{"formula": "rutile germanium oxide", "sg": "P4_2/mnm, No. 136", "case": "vacancy–vacancy defect pair (v_{O}–v_{Ge})", "xc": "HSE06", "remark": "v_Ge–v_O(+2) can rearrange into a lower defect; the host may rearrange around v_Ge–v_O(+2); a lower state of v_Ge–v_O(+2) may be missing; v_Ge–v_O can rearrange into a lower defect; v_Ge(0) can rearrange into a lower defect; the host may rearrange around v_Ge(0); v_Ge can rearrange into a lower defect", "E_bind for EF at the VBM (positive means attraction) [eV]": 2.15}
{"formula": "m-hafnium dioxide", "case": "lanthanum–barium defect pair (La_{Hf}–Ba_{Hf})", "xc": "PBE0", "E_bind for Ba_{Hf}′′ + La_{Hf}′ → (Ba_{Hf}-La_{Hf})′′′ (positive means attraction) [eV]": -0.11}
{"formula": "hafnium zirconate (HfZrO4)", "sg": "Pc, No. 7", "case": "strontium–magnesium defect pair (Sr_{Hf}–Mg_{Hf}), ordered alloy", "xc": "HSE06", "E_bind for EF at midgap (positive means attraction) [eV]": -0.46, "E_bind for EF at the CBM (positive means attraction) [eV]": -0.46}
{"formula": "monoclinic ZrO2", "sg": "P21/c", "case": "Nb on Zr's site next to Si on Zr's site", "xc": "HSE06", "remark": "some electrons of Si_Zr(-2) may be the host's own", "E_bind for EF at the CBM (positive means attraction) [eV]": -0.17}
{"formula": "cubic Sc2O3", "sg": "Ia-3", "case": "Al on Sc's site next to a vacancy of Sc", "xc": "PBE0", "E_bind for Al_{Sc}^{×} + v_{Sc}^{×} → (Al_{Sc}-v_{Sc})^{×} (positive means attraction) [eV]": 0.44, "E_bind for Al_{Sc}^{×} + v_{Sc}′′′ → (Al_{Sc}-v_{Sc})′′′ (positive means attraction) [eV]": -0.15}
{"formula": "magnesium monoxide (MgO)", "sg": "Fm-3m, No. 225", "case": "vacancy–boron defect pair (v_{Mg}–B_{Mg})", "xc": "HSE06", "remark": "some electrons of B_Mg(-2) may be the host's own", "E_bind for EF at the CBM (positive means attraction) [eV]": 0.67}
{"formula": "rutile titanium(IV) oxide", "case": "vacancy–vacancy defect pair (v_{Ti}–v_{O})", "xc": "r²SCAN", "remark": "sensitive to the host's soft mode; the host may rearrange around v_O–v_Ti(+2); a lower state of v_O–v_Ti(+2) may be missing; the host may rearrange around v_Ti(0)", "E_bind for v_{O}^{••} + v_{Ti}^{×} → (v_{O}-v_{Ti})^{••} (positive means attraction) [eV]": 0.59}
{"formula": "3C-carborundum", "sg": "F-43m, No. 216", "case": "aluminum–aluminum defect pair (Al_{Si}–Al_{Si})", "xc": "HSE06", "remark": "Al_Si(0) may not be converged", "E_bind for Al_{Si}^{×} + Al_{Si}^{×} → (Al_{Si}-Al_{Si})^{×} (positive means attraction) [eV]": 0.01, "E_bind for Al_{Si}′ + Al_{Si}^{×} → (Al_{Si}-Al_{Si})′ (positive means attraction) [eV]": 0.16}
{"formula": "zinc-blende SiGe", "sg": "F-43m, No. 216", "case": "carbon–carbon defect pair (C_{Si}–C_{Si}), ordered alloy", "xc": "HSE06", "remark": "C_Si–C_Si can rearrange into a lower defect; C_Si(0) can rearrange into a lower defect", "E_bind for EF at the VBM (positive means attraction) [eV]": -0.18, "E_bind for EF at midgap (positive means attraction) [eV]": -0.18, "E_bind for EF at the CBM (positive means attraction) [eV]": -0.18, "E_bind for neutral pair from neutral constituents (positive means attraction) [eV]": -0.18}
{"formula": "bixbyite indium sesquioxide", "case": "hydrogen–carbon defect pair (H_{i}–C_{O})", "xc": "HSE06", "remark": "the host may rearrange around C_O–H_i(+5); C_O–H_i(+5) may not be converged; the host may rearrange around C_O(+4)", "E_bind for C_{O}^{••••} + H_{i}^{•} → (C_{O}-H_{i})^{•••••} (positive means attraction) [eV]": -1.10}
{"formula": "bromellite (beryllium monoxide)", "case": "vacancy–vacancy defect pair (v_{Be}–v_{Be})", "xc": "HSE06", "remark": "v_Be–v_Be(+1) can rearrange into a lower defect; the host may rearrange around v_Be–v_Be(+1); v_Be–v_Be can rearrange into a lower defect", "E_bind for v_{Be}^{×} + v_{Be}^{•} → (v_{Be}-v_{Be})^{•} (positive means attraction) [eV]": 0.75}
{"formula": "wurtzite GaN", "sg": "P63mc", "case": "Ge on Ga's site next to Li on Ga's site", "xc": "r²SCAN", "E_bind for Ge_{Ga}^{•} + Li_{Ga}^{×} → (Ge_{Ga}-Li_{Ga})^{•} (positive means attraction) [eV]": 0.32, "E_bind for Ge_{Ga}^{•} + Li_{Ga}′ → (Ge_{Ga}-Li_{Ga})^{×} (positive means attraction) [eV]": 0.65, "E_bind for Ge_{Ga}^{•} + Li_{Ga}′′ → (Ge_{Ga}-Li_{Ga})′ (positive means attraction) [eV]": 1.02}
{"formula": "diamond cubic elemental silicon", "sg": "Fd-3m, No. 227", "case": "nickel–tin defect pair (Ni_{i}–Sn_{Si})", "xc": "HSE06", "remark": "Sn_Si–Ni_i(0) is lower with its parts further apart", "E_bind for Sn_{Si}^{×} + Ni_{i}^{×} → (Sn_{Si}-Ni_{i})^{×} (positive means attraction) [eV]": -0.11}
{"formula": "C-type yttrium(III) oxide", "case": "vacancy–aluminum defect pair (v_{O}–Al_{Y})", "xc": "HSE06", "E_bind for EF at midgap (positive means attraction) [eV]": 1.18, "E_bind for EF at the CBM (positive means attraction) [eV]": 0.65, "E_bind for neutral pair from neutral constituents (positive means attraction) [eV]": 0.41}